[r²SCAN] TlMg4In7S16 [P2/m]: net magnetic moment = 0.00 μB per formula unit
[r²SCAN] monoclinic Nb6C5: magnetic moment = 0.00 μB per formula unit
[r²SCAN+rVV10] Rb2LuInF6 [R-3]: total magnetic moment = 0.00 μB/formula unit
[r²SCAN+U] Li3V2OF7 [Cm]: net magnetic moment = 0.00 μB/formula unit
[r²SCAN] Nb(BF4)F4 [Cmcm]: magnetic moment per formula unit = 0.00 μB
[r²SCAN+U] Mg3Ti3O8 [C2/c]: total magnetic moment = 0.00 μB per formula unit
[vdW-DF2] ZrIrCoAl [F-43m] (remark: other calculations of this phase find no net moment): total spin moment per formula unit = 1.0 μB
[r²SCAN] RbSr2OsO5 [Immm]: magnetic moment = 0.00 μB/formula unit